Crystal & Symmetry & Functional & Result \\
\hline
Cu2Pt & Immm & EAM (force field) & unit cell volume 72.55 Å³; number of atoms in the cell 6 \\
Ag3CaSi & I4mm & GGA-PBEsol & unit cell volume 198.7 Å³; number of atoms in the cell 10; volume per atom 19.87 Å³ \\